Calculated properties

formula  space group  case  method  result
zirconium dichloride  P-1  -  r²SCAN+rVV10  elastic constant C11 70.6 GPa; elastic constant C12 14.9 GPa; elastic constant C13 16.5 GPa; elastic constant C22 77.6 GPa; elastic constant C23 13.4 GPa; elastic constant C33 66.9 GPa
SrGe2Br6  C2/m  -  evGW0@r²SCAN  calculated E_gap 4.01 eV
Zr4In2AlGa  Cmmm  +2% biaxial strain in the (001) plane, other dimensions held  HSE06  mean density of states in a window of roughly ±0.4 eV centred on E_F 0.523 states/eV per atom; E(ε) − E(0) 12.29 meV per atom; mean in-plane stress σ_∥ (positive = tensile) 4.651 GPa
Sc6Ru5Al  Immm  -  r²SCAN  volume-normalised absorption cross-section of a small spherical particle in water over 400–700 nm 15 μm²/μm³; volume-normalised absorption cross-section of a small spherical particle in water over 700–1350 nm 6.8 μm²/μm³
Sr5Te4Se  I4/mmm  -  r²SCAN+SOC  σ_a/τ (undoped, 900 K) 6.5e-05 ×10¹⁸ per Ω m s; intrinsic c-axis conductivity normalised by the relaxation time τ at 900 K 4.3e-05 ×10¹⁸ per Ω m s
Cr2TiTe4  Cm  -  r²SCAN  E_f -0.59 eV/atom
AcCrRuO6  C2  -  HSE06  calculated smallest direct band-gap energy E_g,dir 2.31 eV
strontium zinc oxysulfide  Pca2_1  -  r²SCAN  zinc 3d occupation number per atom 9.9; occupied Zn 3d band centre relative to the VBM -4.91 eV; oxygen 2p occupation number per atom 5.4; occupied O 2p band centre relative to the VBM -2.40 eV; sulfur 3p occupation number per atom 5.4; occupied S 3p band centre relative to the VBM -1.30 eV
YBi2TaO7  Imma  -  r²SCAN shifted to the HSE06 gap  n_∞ 2.34; optical dielectric constant 5.46; RI at 589 nm 2.44; long-wavelength birefringence 0.067; birefringence at 589 nm 0.072; V-number 18
MgGaF6  Fm-3m  -  r²SCAN  density of states at the Fermi level 0.67 per eV per atom
La2GaAs  Cmcm  -  r²SCAN+rVV10  magnitude of the As quadrupole coupling constant 8.55 MHz; highest NQR transition frequency for As 4.39 MHz
HfTiBS  R3m  -  GGA-PBEsol  volume 14.2 Å³ per atom